Computed values

Crystal; Symmetry; System; Theory; Remark; Result
Ir₃Mg; Imm2; -; r²SCAN; -; D(EF) 0.43 per eV per atom
LaSbO₃; P2₁/m; -; HSE; -; calculated monolayer band gap 3.38 eV
M-type TaLuO₄; C2/c; -; HSE06+BSE; doubtful; "binding energy Eb of the lowest-energy direct exciton 0.812 eV; index of refraction n at a wavelength of 589 nm accounting for electron-hole attraction 2.188"
In₂BaAs₂O₇; R32; -; r²SCAN+SOC; -; band gap Eg including spin-orbit coupling (r2SCAN) 3.48 eV
MgCaGe; P4/nmm; -; r²SCAN; -; "hull distance 23 meV/atom; cohesive energy of the solid 3.20 eV/atom; ρ_calc 3.22 g/cm^3"
NbMgSrBaO₆; F4̄3m; -; r²SCAN; -; "plasma frequency 1.80 eV; square root of the mean-square Fermi velocity 2.09 ×10⁵ m/s; bulk resistivity × electron mean free path 32.7 ×10⁻¹⁶ Ω m²; current spin polarisation P -100 %"
NiP₄; C2/m; -; r²SCAN; -; "reflectance (λ = 450 nm) 39 %; reflectance (λ = 550 nm) 44 %; reflectance (λ = 633 nm) 47 %; reflectance (λ = 650 nm) 47 %"
Ga₂Au₂ZrMg; P6̄m2; -; r²SCAN; -; "interband imaginary permittivity ε″ at 3 eV 17; interband imaginary permittivity ε″ at 5 eV 8.9"
InZn₂AgS₄; I4̄2m; -; SevenNet-0 (machine-learned potential); -; atomic volume 22.6 Å^3/atom
PtPdAg₂S₄; Cmmm; -; r²SCAN; -; calculated Eg (direct) 0.35 eV
Ti3CO3; P21/m; -; r²SCAN; -; "elastic stiffness C11 300 GPa; elastic stiffness C12 100 GPa; elastic stiffness C13 60.3 GPa; elastic stiffness C22 443 GPa; elastic stiffness C23 79.1 GPa; elastic stiffness C33 384 GPa"
W₂CuErO₈; P2/c; -; r²SCAN; -; atomic volume 12.0 Å^3/atom
ZnSc₄C₂S; P6̄m2; -; r²SCAN; -; "Vzz at the Zn nucleus -3.69 ×10²¹ V/m²; EFG asymmetry parameter η at the Zn site 0.00; Zn quadrupolar coupling magnitude 10.9 MHz; highest ν_NQR(Zn) 3.26 MHz; Vzz at the C nucleus 0.48 ×10²¹ V/m²; EFG asymmetry parameter η at the C site 0.00"
Ti₂PbO₆; C2/m; point defect Pb_{Ti}, in equilibrium with the phases into which the crystal would decompose; r²SCAN with HSE06 band edges; -; defect formation energy at mid-gap 1.03 eV
Mg2ScNpN4; P2/m; -; r²SCAN; -; "me* at 7° from [101̄] 1.1 m_0; me* along b 3.5 m_0; me* at 5° from [101] 3.7 m_0"
Y₂AsTe; R3̄m; on the lattice of Sc2AsTe; GGA-PBEsol; -; "mean density of states in a window of roughly ±0.2 eV centred on EF 0.314 states/eV per atom; Fermi-surface average of vF 7.311 10⁵ m/s"